Calculated properties

Cs3La2NpTe6 (space group C2/m, monoclinic) by HSE06 → calculated least direct gap 2.21 eV
K3Ag3Bi2 (space group R-3m, rhombohedral) by r2SCAN+rVV10 → calculated least direct gap 1.22 eV, calculated band gap with spin-orbit coupling 0.90 eV
Eu4Mg4Fe3H22 (space group P-43m) by HSE06 → calculated least direct gap 1.88 eV
Ga2GeSi2As2Se2 (space group P21, monoclinic) by r2SCANh → calculated least direct gap 1.97 eV, calculated band gap with spin-orbit coupling 1.80 eV, density 4.61 g/cm³, energy above competing phases 85 meV/atom
Li3Ni(BO3)2 (space group P-1) by r2SCAN+U → calculated least direct gap 1.73 eV
Mg2CdAs2 (space group Fdd2, orthorhombic) by r2SCAN+rVV10 → calculated least direct gap 1.08 eV
Al2V2O7 (space group P-1, triclinic) by HSE06 → calculated least direct gap 2.48 eV
SrSnS3 (space group Pnma, orthorhombic) by HSE06+D3 → calculated least direct gap 1.94 eV, density 4.64 g/cm³, energy above competing phases -32 meV/atom
SrAs2O6 (space group P-31m, trigonal) by HSE06 → calculated least direct gap 5.99 eV, calculated band gap with spin-orbit coupling 5.72 eV, density 4.96 g/cm³, energy above competing phases -80 meV/atom
Sr2FeGe2O7 (space group P21212, orthorhombic) by HSE06 → calculated least direct gap 2.05 eV
La2MnTiO6 (space group P21/c) by r2SCAN+U → calculated least direct gap 2.23 eV
CuP4Se4I (space group Cmce) by HSE06 → calculated least direct gap 2.52 eV
FrBiS2 (space group R-3m, rhombohedral) by HSE06 → calculated least direct gap 2.24 eV, calculated band gap with spin-orbit coupling 1.32 eV, calculated least direct gap with spin-orbit coupling 1.67 eV
C16H8O10Sc2 (space group I4122) by HSE06 → calculated least direct gap 4.05 eV, calculated band gap with spin-orbit coupling 4.05 eV
In2GeS2 (space group P-3m1, trigonal) by HSE06 → calculated least direct gap 1.02 eV, calculated band gap with spin-orbit coupling 0.91 eV
RbKAuSb (space group Ama2) by HSE06 → calculated least direct gap 1.65 eV, calculated band gap with spin-orbit coupling 1.51 eV, calculated least direct gap with spin-orbit coupling 1.58 eV
Na2Ru(OH)6 (space group P-3, trigonal) by r2SCAN+rVV10 → calculated least direct gap 0.64 eV
Cd7Zn2S8Cl2 (space group P-4m2, tetragonal) by HSE06 → calculated least direct gap 2.49 eV
Ca2CuRuO6 (space group C2, monoclinic) by HSE06 → calculated least direct gap 1.24 eV
NaHfVSe4 (space group Cm, monoclinic) by HSE06 → calculated least direct gap 1.04 eV
Sn2P2Se6 (space group P21/c, monoclinic), on the r2SCAN+rVV10 structure by PBEsol-1/2 → calculated least direct gap 2.17 eV; vs observed: band gap 1.73 eV (single crystal)
EuSb2O6 (space group P-31m, trigonal) by HSE06 → calculated least direct gap 0.25 eV
K3TlPu2Se6 (space group C2/m) by r2SCAN+rVV10 → calculated least direct gap 0.19 eV
InCrMo2O8 (space group P-3m1, trigonal) by HSE06 → calculated least direct gap 3.52 eV